Simulation summary

Formula, Space group, Method, Volume [Å^3/atom]
Ti15Ga2Sn3, Cm, DFT (PBE), 17.4